Computed values

Compound; Symmetry; Functional; Remark; Result
CoCrO3; R-3; HSE06; -; calculated lowest direct bandgap 3.83 eV
Ba2N6SrTc2; C2/m; r2SCAN; -; electron effective mass m* 1.60 m_e
Mo2VW; P4/mmm; r2SCAN; -; "principal component of the electric field gradient at the vanadium site 0.17 ×10²¹ V/m²; electric field gradient asymmetry η at the vanadium nucleus 0.00; absolute value of the nuclear quadrupole coupling constant of vanadium 0.210 MHz; position of the highest-frequency peak in the vanadium NQR spectrum 0.045 MHz; principal component of the electric field gradient at the tungsten site -1.12 ×10²¹ V/m²; electric field gradient asymmetry η at the tungsten nucleus 0.00"
LaSe3Sr2; C2/m; r2SCAN+rVV10; -; "principal component of the electric field gradient at the lanthanum site -0.11 ×10²¹ V/m²; electric field gradient asymmetry η at the lanthanum nucleus 0.96; absolute value of the nuclear quadrupole coupling constant of lanthanum 0.527 MHz; position of the highest-frequency peak in the lanthanum NQR spectrum 0.102 MHz"
a-Hf30.8Y8.7O32.1N28.4; -; r2SCAN+rVV10; a learned potential made the glass; density ρ 8.78 g/cm^3
Ni7Ge; P-6m2; r2SCAN; -; "imaginary part of the interband dielectric function at 0.5 eV 125; imaginary part of the interband dielectric function at 0.75 eV 71; imaginary part of the interband dielectric function at 1 eV 40; imaginary part of the interband dielectric function at 1.25 eV 35; imaginary part of the interband dielectric function at 1.5 eV 32; imaginary part of the interband dielectric function at 2 eV 22"
Ca2O3Sc; Immm; r2SCAN; -; "average Bader volume of Ca 11.4 Å^3; average Bader volume of Sc 10.0 Å^3; average Bader volume of O 14.3 Å^3"
Bi2Te3; R3m; r2SCAN+rVV10 and r2SCAN; -; "dimensionless Fröhlich coupling strength for electrons 0.278; polaron binding energy for electrons 4.1 meV; polaron mass for electrons 0.12 m_e; Fröhlich coupling constant α for holes 0.379; stabilisation energy of the hole polaron 5.6 meV; polaron-renormalized hole effective mass 0.23 m_e"
AcAs2O6Tl3; P-3m1; r2SCAN shifted to the HSE06 gap + spin-orbit coupling; -; "n_⊥c (λ = 589 nm) 2.25; refractive index at 589 nm for light polarized along c 2.35"
RbOH; Cmc21; r2SCAN; -; "DOS effective mass m_d* of the conduction band 0.41 m_e; conduction band effective density of states N_c at 300 K 6.7e+18 cm⁻³; energy distance from the lowest conduction band to the next 1.48 eV; effective hole mass 2.9 m_e; hole DOS effective mass 5.0 m_e; 300 K effective density of valence-band states N_V 2.8e+20 cm⁻³"
GeRh3V2; Cmmm; r2SCAN; -; "Ge 4p PDOS per atom integrated over occupied states 2.8; centre of gravity of the occupied Ge 4p states with respect to the Fermi energy -4.80 eV"
CoSi64; P-43m; r2SCAN; -; on-site magnetic moment m_Co 1.13 μB